First-principles data

Compound, Space group, System, Method, Result
Ti2InN, P63/mmc, -, r2SCAN+DMFT at 600 K with a fixed double counting, "percentage of magnetic-ion-derived states at the poorer edge of the DMFT gap Eg, reported as 0 if Eg is zero or set by a wide band 0.00 %; electronic heat capacity coefficient by DMFT 6.16 mJ/(mol K²)"
Ti4V9Al11, Cmmm, -, r2SCAN meta-GGA, formation energy relative to the convex hull 93 meV/atom; atomization energy per atom 4.46 eV per atom; N(EF) 0.55 per eV per atom; bare electronic specific heat coefficient γ 31.0 mJ/(mol K²); theoretical density 4.34 g/cm3
Fe5SnAl4, P4/mmm, -, PBEsol+DMFT, linear specific heat coefficient γ 53.32 mJ/(mol K²)
V3As, Pm-3n, keeping the V3P lattice, PBEsol+DMFT, linear specific heat coefficient γ 4.208 mJ/(mol K²)
CuCoCr4S8, F-43m, -, r2SCAN meta-GGA, formation energy relative to the convex hull 5 meV/atom; atomization energy per atom 4.21 eV per atom; N(EF) 0.51 per eV per atom; bare electronic specific heat coefficient γ 16.7 mJ/(mol K²); theoretical density 4.07 g/cm3
Au6GaGe, P-1, -, r2SCAN meta-GGA, formation energy relative to the convex hull 95 meV/atom; atomization energy per atom 3.37 eV per atom; N(EF) 0.32 per eV per atom; bare electronic specific heat coefficient γ 6.08 mJ/(mol K²); theoretical density 14.83 g/cm3; SOC-corrected formation energy 0.037 eV per atom
Ni3In with Cu on 7 of 18 Ni sites and Zn on 2 of 6 In sites, -, -, r2SCAN meta-GGA, volume change on formation from the elements -9.63 %; enthalpy of formation -0.0631 eV/atom; energy relative to competing phases 0.053 eV/atom
La2ScGe2, Immm, -, r2SCAN meta-GGA, formation energy relative to the convex hull 68 meV/atom; atomization energy per atom 4.80 eV per atom; N(EF) 0.43 per eV per atom; bare electronic specific heat coefficient γ 5.10 mJ/(mol K²); theoretical density 5.85 g/cm3
titanium aluminum carbide 312 MAX phase (Ti3AlC2), -, -, r2SCAN meta-GGA, "constant-volume heat capacity (Cv, 50 K) 6.6 J/(mol K); constant-volume heat capacity (Cv, 100 K) 36.0 J/(mol K); constant-volume heat capacity (Cv, 200 K) 84.6 J/(mol K); constant-volume heat capacity (Cv, 298 K) 111.0 J/(mol K); constant-volume heat capacity (Cv, 600 K) 137.4 J/(mol K); constant-volume heat capacity (Cv, 1000 K) 145.2 J/(mol K)"
Ag2CdSiSe4, I-42m, -, "r2SCAN+rVV10, harmonic", "r²SCAN maximum phonon frequency ω_max 427 cm-1; lattice vibrational entropy (r2SCAN, T = 298 K) 335.2 J/(mol K); largest imaginary phonon frequency (r2SCAN, given as negative, 0 if none) 0 cm-1; centroid of the Ag-projected phonon DOS calculated with r2SCAN 74 cm-1; mean force constant ⟨F⟩ of silver calculated with r²SCAN including van der Waals interactions 53.2 N/m"
Pd4SbAs, Cmc21, -, "r2SCAN+rVV10, harmonic", "r²SCAN maximum phonon frequency ω_max 234 cm-1; lattice vibrational entropy (r2SCAN, T = 298 K) 238.8 J/(mol K); largest imaginary phonon frequency (r2SCAN, given as negative, 0 if none) 0 cm-1; single-axis r.m.s. atomic displacement √⟨u²⟩ of Sb at T = 0 K (r2SCAN meta-GGA) 0.036 angstrom; centroid of the Sb-projected phonon DOS calculated with r2SCAN 137 cm-1; mean force constant of Sb (r2SCAN) 154 N/m"
Ti8Ir7Al15, Imm2, -, r2SCAN meta-GGA, formation energy relative to the convex hull 0.0 meV/atom; atomization energy per atom 5.60 eV per atom; N(EF) 0.53 per eV per atom; bare electronic specific heat coefficient γ 37.5 mJ/(mol K²); theoretical density 7.85 g/cm3; SOC-corrected formation energy -0.893 eV per atom